- Li2PtH6 (Fm-3m), holes: r2SCAN+SOC Seebeck coefficient S at T = 900 K and doping concentration 1e+18 cm⁻³ 827 μV K⁻¹, Seebeck coefficient S at T = 900 K and doping concentration 1e+19 cm⁻³ 628 μV K⁻¹, Seebeck coefficient S at T = 900 K and doping concentration 1e+20 cm⁻³ 430 μV K⁻¹, Seebeck coefficient S at T = 900 K and doping concentration 1e+21 cm⁻³ 232 μV K⁻¹
- monoclinic ZrO2 (P21/c), Ge on Zr's site next to Ta on Zr's site: DFT-r2SCAN metastable transition level ε(+1/0) measured from the VBM 3.13 eV, metastable transition level ε(0/-1) measured from the VBM 2.70 eV
- α-quartz SiO2, complex of H in an interstitial position and H in an interstitial position: DFT-r2SCAN (remark: the host may rearrange around H_i–H_i(-2)) Eb ((H_i-H_i)^{-2} formed from H_i^{-1} + H_i^{-1}, positive if bound) -0.60 eV
- WO3(001) (P212121, #19), O-terminated, with WO2 beneath, from the bulk band edges: DFT-HSE06 CBM depth below vacuum 5.93 eV; vs experiment: WO3 (P21/c): surface electron affinity 6.4 eV
- YFe2Co (R-3m): DFT-r2SCAN ΔHf -0.07 eV/atom
- cubic LaTiO3 (Pm-3m), (210) surface, ending in half a plane of TiO2 over LaO: DFT-r2SCAN E_surf 1.44 J m⁻²
- CdRh2O4 (Fd-3m), at 600 K: DFT-r2SCAN ω at 50% κph accumulation (100 nm grains) 99 cm^-1, ω at 90% κph accumulation (100 nm grains) 263 cm^-1
- calciotantite (Ta4CaO11): DFT-r2SCAN electron polaron level below the CBM 0.85 eV, self-trapping energy of the electron polaron 0.26 eV, depth of the small electron polaron state localised on tantalum 0.85 eV
- cristobalite-type PON (I212121, #24): DFT-r2SCAN mean atomic volume 12.4 A^3/atom
- Na3Ca2NbS6 (C2/m): DFT-r2SCAN hole effective mass along the a axis 0.80 m_0, b-axis hole mass mh,b 0.86 m_0, effective hole mass along the ab-plane normal 2.5 m_0
- V2Pd4Cu (Immm), double counting: fixed, bands: pbesol, kelvin: 600: PBEsol+DMFT at 600 K with a fixed double counting magnetic-ion PDOS normalized to the total DOS at the poorer DMFT gap edge (0 when the gap is absent or determined by a wide band) 0.00 %
- Pnma Pd3B(001) on Im-3m Mo(110): r2SCAN+rVV10 ideal work of separation 4.23 J m⁻², d_min (film–substrate) 2.18 angstrom, contact potential difference Φ(Pd3B) − Φ(Mo) 0.309 eV
- RhRuScY (P4mm, #99): DFT-r2SCAN computed VBM–CBM gap 0.00 eV
- CaCs2I4 (I4/mmm, #139), -0.8% biaxial strain in the (001) plane: HSE06+BSE binding energy of the first direct exciton 0.777 eV, optical gap (lowest bright exciton) 4.179 eV, 589 nm refractive index with excitonic contributions included 1.988
- GdTeBr (Pnma, #62): r2SCAN+rVV10 magnetic moment 0.00 μB per atom
- Zn2ZrY3 (P4/mmm, #123): DFT-r2SCAN NN Y–Zn separation 3.08 angstrom, NN Y–Zr separation 3.38 angstrom
- triclinic NbRbO3, at 300 K: DFT-r2SCAN median group velocity of heat-carrying phonons along the direction of highest thermal conductivity 1.4 km/s, median relaxation time of heat-carrying phonons along the highest-κ direction 0.68 ps
- KSbP2Se6 (P21): r2SCAN+rVV10 E_hull 0.0 meV/atom, atomization energy per atom 3.15 eV/atom, density 4.21 g/cm³, heat of formation with spin-orbit effects included -0.441 eV/atom
- Rb2Te2 (P-62m, #189): diffusion Monte Carlo on cohesion (with LDA's fixed nodes) cohesive energy E_coh from diffusion quantum Monte Carlo 2.66 eV/atom
- Rb3Ge2TaO8 (P-3m1, #164): DFT-r2SCAN E_hull 30 meV/atom, atomization energy per atom 5.13 eV/atom, density 5.12 g/cm³, heat of formation with spin-orbit effects included -2.221 eV/atom
- a-Si40N40O20 (at.%), O-on-N antisite: DFT-HSE06 (remark: this method failed its lab check in oxides; a learned potential made the glass) standard deviation of the (+1/0) charge transition level above the VBM across sites 0.14 eV, standard deviation of the (0/-1) charge transition level above the VBM across sites 0.93 eV
- AlMn8Nb3 (Cm, #8): DFT-r2SCAN Mn–Mn nearest-neighbor distance 2.38 angstrom, NN Mn–Al separation 2.82 angstrom, NN Nb–Mn separation 2.82 angstrom, Nb–Nb nearest-neighbor distance 2.83 angstrom
- Fd-3m Si(110) on R-3m KPrO2(10-14): r2SCAN+rVV10 ideal work of separation 0.96 J m⁻², d_min (film–substrate) 1.62 angstrom, interface dipole 2.31 eV
- NbRhGa (P63/mmc): DFT-r2SCAN elastic modulus c11 337 GPa, elastic modulus c12 163 GPa, elastic modulus c13 118 GPa, elastic modulus c33 372 GPa, elastic modulus c44 44.3 GPa
- SnZn2F6 (P-31m, #162), holes in the valence band: r2SCAN+SOC Seebeck coefficient S at T = 300 K and doping concentration 1e+18 cm⁻³ 570 μV K⁻¹, Seebeck coefficient S at T = 300 K and doping concentration 1e+19 cm⁻³ 373 μV K⁻¹, Seebeck coefficient S at T = 300 K and doping concentration 1e+20 cm⁻³ 186 μV K⁻¹, Seebeck coefficient S at T = 300 K and doping concentration 1e+21 cm⁻³ 61 μV K⁻¹
- Au7Zn2Ga2 (Imm2): DFT-r2SCAN electronic DOS at the Fermi energy 0.28 per eV per atom
- Zn2GeSiN4 (P21), Li on Zn's site, site 2a at 0.08 0 0.37, in equilibrium with the phases into which the crystal would decompose: r2SCAN with HSE06 band edges (remark: further charges may be stable) midgap formation energy 0.76 eV
- ZnAlSn (P4/nmm): DFT-r2SCAN unscreened Drude ħω_p 9.42 eV, lowest principal unscreened plasma frequency 9.25 eV, ħω of the lowest plasmon 13.79 eV, quasi-static Q_LSPR (−ε1/ε2) at 633 nm 1.5, solar energy absorption of an opaque layer 14 %, VLT (10 nm film) 9 %
- HfAlInO5 (P-1, #2): r2SCAN+rVV10 ΔHf -2.99 eV/atom
- AlCd2NaF8 (Cmmm, #65): DFT-r2SCAN c-axis hole effective mass 1.9 m_0, b-axis hole mass mh,b 26 m_0
- PaAmO4 (P4/mmm): DFT-r2SCAN effective mass of holes in the a–b plane 3.2 m_0, c-axis hole effective mass 7.0 m_0
- K2Rb2CsP4 (C2/m, #12): r2SCAN+rVV10 E_hull 6 meV/atom, atomization energy per atom 2.59 eV/atom, density 3.04 g/cm³